1. Ga2Mo (P6_222, No. 180): r2SCAN net magnetic moment 0.00 μB/formula unit
2. Pt2SnMoS8 (C2/m, No. 12): PBEsol (remark: another spin order may be lower) net magnetic moment 1.40 μB/formula unit
3. NH4SF3 (C2/m, No. 12): r²SCAN+D4 net magnetic moment 0.00 μB/formula unit
4. Th2Os2Ga (C2/c): r²SCAN+rVV10 net magnetic moment 0.00 μB/formula unit
5. Mn3InC (Pm-3m): LDA (remark: other calculations of this phase find no net moment) net magnetic moment 4.20 μB/formula unit
6. Al6MnSi2 (P-62m, No. 189): r2SCAN net magnetic moment 0.00 μB/formula unit
7. Mn3Pt (Pm-3m): AM05 net magnetic moment 1.56 μB/formula unit
8. Ga2Pt2Te5 (C2/m, No. 12): r²SCAN+rVV10 net magnetic moment 0.00 μB/formula unit
9. RbSb2O3Br (R3m, No. 160): r²SCAN+rVV10 net magnetic moment 0.00 μB/formula unit
10. GaNbF6 (R-3): r²SCAN+D4 net magnetic moment 0.00 μB/formula unit
11. InMnF3 (Ama2): BEEF-vdW (remark: not the ground state) net magnetic moment 5.0 μB/formula unit
12. TcGa2Sn (P21/c): r²SCAN+rVV10 net magnetic moment 0.00 μB/formula unit
13. K6Yb3P5S20 (C2/c): LDA net magnetic moment 3.00 μB/formula unit
14. Ni5Co4Fe3 (P4/mmm, No. 123): LDA (remark: another spin order may be lower) net magnetic moment 17.21 μB/formula unit
15. NiAuF4 (P-1): r²SCAN+U net magnetic moment 1.00 μB/formula unit
16. ZnGe2P2 (I41/amd): r²SCAN+rVV10 net magnetic moment 0.00 μB/formula unit
17. Tc3CrLaSr3O12 (P1, No. 1): r2SCAN net magnetic moment 0.00 μB/formula unit
18. MoW7Se16 (P-6m2, No. 187): r²SCAN+rVV10 net magnetic moment 0.00 μB/formula unit
19. ZnYbN (P4/nmm, No. 129): r2SCAN net magnetic moment 0.00 μB/formula unit
20. SmOBr (P4/nmm, No. 129): GAM (remark: other calculations of this phase find no net moment) net magnetic moment 5.00 μB/formula unit
21. PdMnLaSi2 (I-4m2, No. 119): r2SCAN net magnetic moment 4.05 μB/formula unit
22. ZnFe2Sc2 (Immm, No. 71): r2SCAN (remark: another spin order may be lower) net magnetic moment 2.91 μB/formula unit
23. MoSn4S10 (C2/m): r2SCAN (remark: another spin order may be lower) net magnetic moment 2.00 μB/formula unit
24. Co2Cu3CaGe2O12 (Pn-3, No. 201): r2SCAN net magnetic moment 1.0 μB/formula unit